Computed values

According to MACE-MPA-0 (machine-learned potential), cubic PdRb₂I₆ (space group Fm3̄m, #225) has a unit cell volume (36 atoms) of 1480 Å³.